## B₉BeNbTiZr₃ (No. 156)
DFT (r2SCAN) results
unit cell volume: 148.5 Å³
number of formula units Z: 1